* ilmenite FeTiO3 in R-3: r2SCAN unit cell volume (hexagonal axes) 308.9 Å³, number of formula units Z 6
* orthorhombic GdFe<sub>6</sub>Sn<sub>6</sub> in Cmcm: r2SCAN unit cell volume (52 atoms) 921.4 Å³
* orthorhombic BaCaCd<sub>2</sub>Bi<sub>4</sub> in Imma: PET-OMAD-S (machine-learned potential) unit-cell volume 967.3 Å³, number of formula units Z 4, volume per atom 30.23 Å³
* cubic KSbF<sub>6</sub> in Ia-3: r2SCAN+rVV10 unit cell volume (64 atoms) 1006 Å³, volume per atom 15.72 Å³
* BaAs in P-62m: r2SCAN+rVV10 conventional cell volume 429.5 Å³, number of atoms in the cell 12
* orthorhombic InNb<sub>2</sub>O<sub>5</sub> in Cmmm: r2SCAN conventional cell volume (16 atoms) 204.5 Å³, volume per atom 12.78 Å³
* hexagonal CoNi<sub>4</sub>Pd<sub>5</sub> in P-6m2: PBEsol unit cell volume 127.5 Å³, number of formula units Z 1
* rhombohedral Sc<sub>2</sub>AlGaO<sub>6</sub> in R3: PBE unit cell volume (hexagonal axes) 316.0 Å³, number of formula units Z 3, volume per atom 10.53 Å³
* LaGaTe2 in P21/m: HSE06+D3 cell volume V 221.3 Å³, number of formula units Z 2
* tetragonal HgF in I4/mmm: vdW-DF3-opt2 unit cell volume 150.2 Å³, number of atoms in the cell 8, volume per atom 18.77 Å³
* monoclinic Pb<sub>3</sub>S<sub>2</sub>Se in C2/c: PBEsol volume of the unit cell (24 atoms) 638.7 Å³
* rhombohedral PbSnO<sub>2</sub> in R3m: PET-MAD-S 1.6 (machine-learned potential) unit cell volume (hexagonal axes, Z = 3) 222.2 Å³
* monoclinic NbMo<sub>2</sub>SSe<sub>5</sub> in Cm: r2SCAN+D3(BJ) unit cell volume 367.6 Å³, number of formula units Z 2
* monoclinic InGaNAs in Pm: LDA unit cell volume (12 atoms) 220.3 Å³
* rhombohedral Ba<sub>2</sub>SbI in R-3m: r2SCAN+rVV10 cell volume (hexagonal axes, 12 atoms) 542.2 Å³
* tetragonal Rh<sub>8</sub>Ni in I4/mmm: r2SCAN+rVV10 volume of the conventional unit cell (18 atoms) 239.1 Å³